## triclinic Ti3Au3Zn3AlGa2 (space group P-1)
GGA-PBEsol results
volume of the unit cell: 184.1 Å³
number of atoms in the cell: 12

## trigonal LiSnS2 (space group P-3m1)
GGA-PBEsol results
unit cell volume: 76.64 Å³
number of formula units Z: 1

## trigonal TiSiC2 (space group P3m1)
GGA-PBEsol results
unit-cell volume: 138.9 Å³
number of formula units Z: 3
volume per atom: 11.57 Å³

## cubic Cu3PSe4 (copper selenophosphate) (space group P-43m)
TM results
conventional cell volume: 161.5 Å³
number of atoms in the cell: 8
volume per atom: 20.19 Å³